DFT results

## LiVO2 in C2/m, at 600 K
r2SCAN+U results
frequency at which the normalised accumulated lattice thermal conductivity for 100 nm crystallites reaches 50%: 171 cm⁻¹
frequency at which the normalised accumulated lattice thermal conductivity for 100 nm crystallites reaches 90%: 461 cm⁻¹

## barium calcium germanide BaCaGe in P4/nmm, tetragonal, at a temperature of 300 K
r2SCAN meta-GGA results
frequency at which the normalised accumulated lattice thermal conductivity for 100 nm crystallites reaches 50%: 67 cm⁻¹
frequency at which the normalised accumulated lattice thermal conductivity for 100 nm crystallites reaches 90%: 181 cm⁻¹